First-principles data

Ta₆MoCr intermetallic in I4/mmm; r2SCAN; volume of the conventional unit cell (16 atoms) 271.8 Å³